Computed values

PET-OMat-S (machine-learned potential) run on Al6Co [I4/mmm, No. 139] finished: unit cell volume (14 atoms) = 210.8 Å³, volume per atom = 15.05 Å³
MS-PBEl run on Fe2Nb5Ta [I4/mmm, No. 139] finished: unit cell volume = 258.5 Å³, number of formula units Z = 2
r²SCAN run on LaPd2In [P63/mmc] finished: unit cell volume (Z = 2) = 176.8 Å³
r²SCAN run on W2Hf2C3 [C2/m, No. 12] finished: unit cell volume (14 atoms) = 177.1 Å³
PET-MAD-S 1.6 (machine-learned potential) run on NaInTe2 [I4/mcm] finished: volume of the unit cell = 501.9 Å³, number of atoms in the cell = 16
r2SCAN+rVV10 run on 2H-cadmium diiodide [P-3m1, No. 164] finished: unit-cell volume (Z = 1) = 107.7 Å³
MACE-MPA-0 (machine-learned potential) run on AlCuTi [P3m1, No. 156] finished: cell volume V (3 atoms) = 45.20 Å³
GGA-PBEsol run on ScInNa2F6 [Fm-3m, No. 225] finished: unit cell volume = 717.9 Å³, number of atoms in the cell = 40, volume per atom = 17.95 Å³
r2SCAN+U run on Bi2FeTiO6 [C2/c] finished: volume of the conventional unit cell = 506.0 Å³, number of atoms in the cell = 40, volume per atom = 12.65 Å³
r2SCAN+D3(BJ) run on ordered NbPtS2Te1.5Se0.5 [P1, No. 1] finished: cell volume V = 267.0 Å³, number of atoms in the cell = 12
r²SCAN run on Bi3La2Te3I9 [Cm, No. 8] finished: cell volume V (34 atoms) = 1496 Å³
r²SCAN run on AlCuSc4 [Cm, No. 8] finished: cell volume (Z = 2) = 252.6 Å³
r²SCAN run on Ge2C [Imm2, No. 44] finished: unit cell volume (12 atoms) = 179.8 Å³, volume per atom = 14.99 Å³
r²SCAN run on Hf7Cs2O15 [C2/m, No. 12] finished: cell volume V (96 atoms) = 1718 Å³
GGA-PBEsol run on Tl2SeI4 [I4/mmm] finished: conventional cell volume (Z = 2) = 549.1 Å³
vdW-DF-C09 run on CdSiAsCl [P3m1, No. 156] finished: unit cell volume = 201.3 Å³, number of formula units Z = 2